## orthorhombic Sr₂ZnSn₃ in Pmm2
DFT (r2SCAN) results
volume of the conventional unit cell: 182.6 Å³
number of formula units Z: 1
volume per atom: 30.43 Å³

## tetragonal NbGeAs in P4/nmm
MS0 results
volume of the unit cell (6 atoms): 99.83 Å³

## orthorhombic MgIrPtB in Amm2
DFT (r2SCAN) results
cell volume: 105.2 Å³
number of atoms in the cell: 8

## Sn4GeSi3 in R3m
DFT (PBEsol) results
conventional cell volume (hexagonal axes): 652.5 Å³
number of atoms in the cell: 24

## CsTl7 in R-3m
DFT (r2SCAN) results
volume of the unit cell (hexagonal axes, 48 atoms): 1697 Å³
volume per atom: 35.35 Å³

## rhombohedral ordered InP₀.₂Sb₀.₈ in R3m
DFT (r2SCAN) results
cell volume V (hexagonal axes): 997.7 Å³
number of atoms in the cell: 30
volume per atom: 33.26 Å³

## orthorhombic MgMoRh₂ in Cmmm
SOGGA results
volume of the conventional unit cell (8 atoms): 115.5 Å³

## orthorhombic CdAc₂O₄ in Fmmm
MACE-MPA-0 (machine-learned potential) results
unit cell volume (Z = 4): 477.5 Å³

## rhombohedral NaIrSe₂ in R3̄m
DFT (PBEsol) results
cell volume (hexagonal axes, 12 atoms): 243.7 Å³

## trigonal InSbNAs in P3m1
DFT (LDA) results
cell volume V (4 atoms): 87.26 Å³
volume per atom: 21.81 Å³

## monoclinic Fe₃PtP₈ in P2/m
DFT (r2SCAN) results
cell volume: 162.5 Å³
number of atoms in the cell: 12

## TaGe in F-43m
DFT (PBE) results
unit cell volume (Z = 4): 201.1 Å³
volume per atom: 25.14 Å³